Calculated properties

Zr2InN [P63/mmc], +2.25% shear strain between [0001] and [1-100]; r²SCAN; density of states within about 0.2 eV of the Fermi level: 0.406 states/eV per atom; energy relative to the unstrained cell: 2.558 meV/atom; shear stress: 2.091 GPa
NiPd4 [#139], [110] axis strained uniaxially by +1%; HSE; density of states within about 0.2 eV of the Fermi level: 0.482 states/eV per atom; spin polarisation near the Fermi level: -60.12 %; largest spin moment on one atom: 1.370 μB; energy relative to the unstrained cell: 0.395 meV/atom; uniaxial stress, positive in tension: 0.852 GPa
ReS3SeW [#8], atomically thin sheet, 3-layer stack; r²SCAN; density of states within about 0.2 eV of the Fermi level: 0.458 states/eV per atom
Ta2AuZn [Cmm2]; GGA-PBEsol; density of states within about 0.2 eV of the Fermi level: 0.579 states/eV per atom; mean Fermi velocity: 4.881 10⁵ m/s; shear modulus (Hill average): 47.21 GPa; Young's modulus (Hill average): 130.1 GPa; Drude plasma energy (mean over directions): 5.378 eV; resistivity times mean free path, ρλ (mean over directions): 10.49 10⁻¹⁶ Ω m²